Computed values

compound	symmetry	system	theory	remark	result
tetragonal calcium rhodium palladium arsenide Ca₂RhPd₃As₄	P4̄m2	-	DFT-r2SCAN	-	wavelength of the reflectance dip 440 nm; reflectance at the local minimum of the reflection spectrum 30 %
TlNpVCl6	P-31c	-	DFT-HSE06	-	max. abs. magnetic moment per Np atom (within atomic spheres) 3.69 μ_B; max. abs. magnetic moment per V atom (within atomic spheres) 2.50 μ_B
rhombohedral LaY₂Ir₉ intermetallic	R3̄m	-	DFT-r2SCAN	-	colour parameter L* 84; a* (CIELAB colour) 0.00; b* 5; C* 5
orthorhombic Ge1 Si3 Y2	C222₁	-	rev-vdW-DF2	doubtful: it includes the strain energy of another functional's geometry	formation energy from the elements -0.5 eV per atom
tetragonal francium manganese chloride Fr₃MnCl₅	I4/mcm	-	r²SCAN+U+rVV10	-	m*_DOS (electrons) 0.23 m_0; Nc at 300 K 2.7e+18 cm^-3; energy offset of the next same-spin conduction band 1.69 eV; energy of the opposite-spin conduction band minimum above the CBM 0.29 eV; hole effective mass mh* 3.5 m_0; mdh* 4.2 m_0
rhombohedral C₃H₁₂BN	R3m	-	r²SCAN+rVV10	-	in-plane (ab) electron effective mass 1.3 m_0; electron m* (∥ c) 1.6 m_0
hexagonal ScHf₃Ta₂ intermetallic	P6̄2m	-	MACE-MPA-0 (machine-learned potential)	-	formation energy from the elements 0.1 eV per atom
tetragonal La₂MgAg₃Ga₄ intermetallic	P4̄m2	-	DFT-r2SCAN	-	average Bader volume of La 23.9 Å³; average Bader volume of Mg 7.2 Å³; average Bader volume of Ag 23.8 Å³; average Bader volume of Ga 22.2 Å³
orthorhombic Sc₃Ni₄Zn₄ intermetallic	Immm	-	DFT-r2SCAN	-	D(EF) 0.50 per eV per atom
K₂HgO₂(001) (I4/mmm)/P(010) (Cmce) stack	-	-	r²SCAN+rVV10	-	work of separation 0.29 J m-2; shortest distance across the interface 3.44 Å; interface dipole (ID) -1.37 eV
tetragonal Al1 As8 B1 Cu2 Ge2 Si2	P4̄	wavelength: 193	HSE06 with independent particles, at long wavelengths	-	long-wavelength refractive index (HSE06-IPA) 3.42; HSE06 independent-particle birefringence in the long-wavelength limit 0.002
rhombohedral Ag4 Sc4 Se1 Te7	R3m	-	evGW0@PBEsol	-	calculated lowest direct bandgap 1.280 eV